DFT results

r²SCAN+rVV10 predicts that LuScW2N6 [Pc] has a unit cell volume (Z = 2) of 225.2 Å³.

r²SCAN+rVV10 predicts that Hf2GaAs3 [P-4m2] has a unit cell volume of 109.9 Å³ and a number of formula units Z of 1.

LAK gives SrCaSi [Pnma] a unit cell volume of 406.8 Å³ and a number of formula units Z of 4.

r²SCAN+rVV10 predicts that Rb2SnI [I-42m] has a unit cell volume of 1616 Å³ and a number of atoms in the cell of 32.

r2SCAN predicts that Ag3Sn2Si3P6 [I-43m] has a unit cell volume (Z = 4) of 1127 Å³.

PBEsol gives NbRu3Co2Al4 [P4mm] a unit cell volume of 130.6 Å³, a number of formula units Z of 1 and a volume per atom of 13.06 Å³.

r2SCAN gives Ho2CuGe4O12 [P-1] a unit cell volume (19 atoms) of 248.5 Å³.

PET-MAD-S 1.6 (machine-learned potential) predicts that Ba7Sb3N2 [I4/mmm] has a unit cell volume of 845.9 Å³ and a number of atoms in the cell of 24.

PBE+D3(BJ) predicts that HfSnS2Se2 [Pm] has a unit cell volume of 142.8 Å³ and a number of atoms in the cell of 6.

PBE gives Sr2Ir [I4/mcm] a unit cell volume of 364.3 Å³ and a number of formula units Z of 4.

r2SCAN gives Ag2Zn [P-3m1] a unit cell volume (Z = 1) of 48.75 Å³.

LDA predicts that RuPd5 [P-62m] has a unit cell volume (6 atoms) of 84.24 Å³.

PBEsol gives BaCa2SeO6 [R-3] a unit cell volume (hexagonal axes) of 423.3 Å³ and a number of atoms in the cell of 30.

r²SCAN+D3(BJ)-ATM predicts that diamond (C) has a unit cell volume of 44.95 Å³ and a number of atoms in the cell of 8.

r²SCAN+rVV10 gives Pb3SiO5 [P1] a unit cell volume (Z = 1) of 143.5 Å³.

PBEsol predicts that RhAl3 [P4/mmm] has a unit cell volume of 60.25 Å³ and a number of formula units Z of 1.

r²SCAN+U+rVV10 predicts that MgCoO2 [P21/m] has a unit cell volume (16 atoms) of 150.6 Å³ and a volume per atom of 9.410 Å³.

HSE06 predicts that AgInSe2 [R-3m] has a unit cell volume (hexagonal axes, Z = 3) of 272.3 Å³ and a volume per atom of 22.69 Å³.

r2SCAN gives TiGe2N4 [Pnma] a unit cell volume (28 atoms) of 341.6 Å³.

r²SCAN+D4 predicts that (NS2Cl2)2(S2O6) [P-1] has a unit cell volume (Z = 1) of 363.1 Å³.

r2SCAN predicts that BaCr2As2 [I4/mmm] has a unit cell volume of 226.0 Å³ and a number of formula units Z of 2.

r²SCAN+rVV10 predicts that C21H15BiO6 [R3] has a unit cell volume (hexagonal axes) of 1264 Å³ and a number of formula units Z of 3.

PET-OMat-S (machine-learned potential) gives Cs2MgCdSb2 [P-4m2] a unit cell volume of 226.7 Å³ and a number of formula units Z of 1.

r2SCAN gives CuSbTe [Pmn21] a unit cell volume of 144.9 Å³ and a number of formula units Z of 2.